{"formula": "ScZn3P3", "sg": "P6_3/mmc", "xc": "r2SCAN + SOC", "remark": "The undoped crystal's own electrons and holes change the coefficient by 10 μV/K or more up to 10¹⁹ per cm³ at 600 K and up to 10²⁰ at 900 K, and the second set's often at heavier doping and lower temperature too. Those values hang on the gap, and on giving electrons and holes the same relaxation time. r2SCAN usually makes a gap too narrow", "σ/τ (undoped, 300 K) [×10¹⁸ per Ω m s]": 0.011, "σ/τ (undoped, 600 K) [×10¹⁸ per Ω m s]": 0.58, "σ/τ (undoped, 900 K) [×10¹⁸ per Ω m s]": 2.6}